Calculated properties

* Ga2ZrO5 (C2/c): r2SCAN total magnetic moment 0.00 μB per formula unit
* cubic Cs2Ge2O3 (I2_13, no. 199): r2SCAN+rVV10 magnetic moment 0.00 μB per formula unit
* hexagonal Y6Ge17 (P6_3/mcm, no. 193): r2SCAN net magnetic moment 0.00 μB per formula unit
* monoclinic Co2AgAl2 (Cm, no. 8): PBEsol (remark: another spin order may be lower) total magnetic moment per formula unit 1.62 μB
* tetragonal Zr2VAgN (P4/mmm, no. 123): r2SCAN net magnetic moment 0.00 μB/formula unit
* MnAl2O4 spinel: LDA (remark: in its own antiferromagnetic order) total spin moment 0.00 μB per formula unit
* MnZnF4 (P21/c): PBEsol+SOC (remark: not the ground state) magnetic moment per formula unit 5.00 μB
* triclinic ZrMo4O14 (P-1, no. 2): rev-vdW-DF2 magnetic moment per formula unit 0.00 μB
* orthorhombic Mo16Ni31Ir (Fmm2, no. 42): r2SCAN total spin moment 0.00 μB per formula unit
* monoclinic Ti6C3O4 (C2/m, no. 12): r2SCAN+rVV10 magnetic moment per formula unit 0.00 μB
* hexagonal ZrNiCuAl (P6_3mc, no. 186): r2SCAN net magnetic moment 0.18 μB/formula unit
* tetragonal SmPt2B2C (P4/mmm, no. 123): r2SCAN (remark: 4f moments left out) total magnetic moment 0.00 μB/formula unit
* tetragonal RuRhCo (I4mm, no. 107): WC (remark: doubtful; another spin order may be lower) total magnetic moment per formula unit 0.78 μB
* Ba2MnZnO2SeS (P3m1): r2SCAN (remark: another spin order may be lower) magnetic moment per formula unit 5.00 μB
* monoclinic Mg5HgO6 (C2/m, no. 12): r2SCAN total magnetic moment 0.00 μB per formula unit
* trigonal CsNaPaCl6 (P-31c, no. 163): r2SCAN+rVV10 total magnetic moment 1.00 μB per formula unit